Computed values

We ran r²SCAN on niobium on the hafnium site adjacent to the nitrogen interstitial in m-HfO₂ (remark: Nb_Hf–N_i(-2) can rearrange into a lower defect; Nb_Hf–N_i can rearrange into a lower defect) and found that its metastable transition level above valence band (-1/-2) is 1.96 eV. When nitrogen on the oxygen site adjacent to the hydrogen interstitial in rutile GeO₂ (space group P4₂/mnm) is calculated with HSE06, the metastable transition level above valence band (+2/+1) is 0.14 eV and the metastable transition level below conduction band (+2/+1) is 3.60 eV. We ran HSE06 on carbon on the oxygen site adjacent to the fluorine interstitial in monoclinic ZrO₂ (remark: C_O–F_i(-1) can rearrange into a lower defect; the host may rearrange around C_O–F_i(-1); C_O–F_i can rearrange into a lower defect) and found that its metastable transition level above valence band (-1/-2) is 4.60 eV and its metastable transition level below conduction band (-1/-2) is 0.61 eV.